DFT results

crystal	symmetry	method	result
BaSb	P63/mmc	vdW-DF-cx	unit-cell volume (Z = 2) 168.8 Å³; volume per atom 42.19 Å³
BeGeP2	Pna21	r²SCAN	unit-cell volume 279.5 Å³; number of atoms in the cell 16